DFT results

[HSE] H1 Ni1 Rb1 Se2 (Pnma, No. 62): calculated E_gap = 2.08 eV
[HSE] CsLaTe2Cl (P-3m1): calculated E_gap = 1.57 eV
[PBE0@PBE] KF (Fm-3m): calculated E_gap = 9.25 eV [measured: band gap = 11.0 eV (NaCl structure, approximate value)]
[DD-r2SCANH with spin-orbit coupling] CsGaSe2-mC16: calculated E_gap = 4.41 eV
[HSE] O3 W1 (P-62m, No. 189): calculated E_gap = 3.04 eV [measured: O3 W1 (phase not stated): band gap = 2.8 eV (indirect, approximate)]
[HSE] Au1 Ba2 N1 (R-3m, No. 166): calculated E_gap = 1.02 eV
[HSE] Hg1 S4 Si1 Sr1 (Ama2, No. 40): calculated E_gap = 2.95 eV
[DFT-LDA] Mo1 Si4 Ti2 Zr1 (Pmm2, No. 25): calculated E_gap = 0.00 eV
[r2SCAN+rVV10] F7 Li1 V2 (P-1, No. 2): calculated E_gap = 1.49 eV
[DFT-LDA] Co1 Ni4 Si10 (I4/m, No. 87), [001]–[100] shear strain: +3%: calculated E_gap = 0.00 eV
[HSE] PtI3Cl (Cc): calculated E_gap = 1.17 eV
[HSE06@PBE] zinc-blende InP (F-43m), at 4 GPa: calculated E_gap = 1.68 eV [measured: InP (cubic (-43m), F-43m) at ambient pressure: band gap = 1.35 eV]
[GGA-PBEsol] Ti1 W1 (Pm-3m, No. 221), +1% (001) biaxial strain, out-of-plane dimension fixed: calculated E_gap = 0.00 eV
[PBE+D3(BJ)] S2 Se2 Ta1 W1 (P-6m2, No. 187), [11-20]–[0001] shear strain: +1.12%: calculated E_gap = 0.00 eV
[HSE] Ba1 O8 P2 Sn1 (C2/m, No. 12): calculated E_gap = 5.95 eV [measured: optical gap = 3.65 eV (UV absorption edge, UV-Vis absorption)]
[DFT-LDA] Be4Te3S (P-43m): calculated E_gap = 1.70 eV